First-principles data

According to PBEsol+DMFT, CuRhHf4 (space group P4/mmm, tetragonal) has a linear specific heat coefficient γ of 8.040 mJ/(mol K²).
At the PBEsol+DMFT level, MnTaVGe (space group F-43m, cubic) (keeping the VCrMnGe lattice) shows a linear specific heat coefficient γ of 13.236 mJ/(mol K²).